Calculations on Cs2F6LuTl [No. 225] with r²SCAN yield a formation energy of -3.33 eV/atom. Calculations on AsBaRu [No. 129] with PBEsol yield a formation energy of -0.67 eV/atom. Calculations on CGaNbTa [No. 6] with LDA (remark: doubtful: it includes the strain energy of another functional's geometry) yield a formation energy of -0.61 eV/atom. Calculations on GaIr3V2 [No. 123] with r²SCAN yield a formation energy of -0.55 eV/atom. Calculations on B2InN2P [No. 156] with PBEsol yield a formation energy of -0.05 eV/atom. Calculations on As3Ga4P [No. 38] with rSCAN yield a formation energy of -0.47 eV/atom. Calculations on CeLi3Se8U3 [No. 166] with r2SCAN+rVV10 yield a formation energy of -1.60 eV/atom. Calculations on C3Cr2Er2 [No. 12] with r²SCAN yield a formation energy of -0.39 eV/atom. With PET-OMAD-S+D3(BJ) (machine-learned potential), we obtain for AuCu3I4 [No. 215] a formation energy of -0.22 eV/atom. Calculations on AsCdGaS [No. 31] with r2SCAN+rVV10 yield a formation energy of -0.60 eV/atom. With r²SCAN, we obtain for Ag2S6SeV3 [No. 189] a formation energy of -0.84 eV/atom. Calculations on ZrSHBr [R3m] with rVV10 yield a formation energy of -1.37 eV/atom. With r2SCAN+rVV10, we obtain for CKNSe [No. 14] a formation energy of -0.41 eV/atom. With PBEsol, we obtain for Co7Rh [No. 225] a formation energy of 0.05 eV/atom. With r²SCAN, we obtain for HfO6Sr2Ti [No. 225] a formation energy of -3.53 eV/atom. Calculations on Ga3SiY3 [No. 44] with r²SCAN yield a formation energy of -0.79 eV/atom. Calculations on Mg2S3TeZn2 [No. 8] with r²SCAN yield a formation energy of -1.14 eV/atom. With r²SCAN, we obtain for Cr3Ni [Cmmm] a formation energy of 0.26 eV/atom. Calculations on W2Ta [Cmmm] with PBEsol yield a formation energy of -0.10 eV/atom. Calculations on CaGa3GdO7 [No. 35] with r²SCAN yield a formation energy of -2.64 eV/atom. With r²SCAN, we obtain for Ba2YbTaO6 [Fm-3m] a formation energy of -3.38 eV/atom. With r²SCAN, we obtain for VZnGa2 [I-4m2] a formation energy of -0.15 eV/atom. With r²SCAN, we obtain for CdF6Re [No. 148] a formation energy of -2.39 eV/atom. Calculations on Sr2GaGeO6 [Fm-3m] with r2SCAN+rVV10 yield a formation energy of -2.43 eV/atom.